Calculations on ZnLiRbH4 [P21/m] with r²SCAN yield a hull distance of 17 meV atom⁻¹, a cohesive energy per atom of 2.16 eV per atom and a mass density of 2.70 g/cm3.

Calculations on AgK4Cl6 [P4/mnc] with r2SCAN+rVV10 yield a hull distance of 22 meV atom⁻¹, a cohesive energy per atom of 3.17 eV per atom and a mass density of 2.72 g/cm3.

Calculations on MnMgAs2O7 [P21/c] with r2SCAN+U yield a hull distance of 0.0 meV atom⁻¹ and a mass density of 4.21 g/cm3.

With r²SCAN, we obtain for delta-Y2S3 a hull distance of 9 meV atom⁻¹, a cohesive energy per atom of 5.82 eV per atom and a mass density of 3.80 g/cm3. Experimentally, Y2S3 (P21/m) has a cohesive energy of 5.91 eV per atom (heats of formation) and a density of 3.82 g/cm³.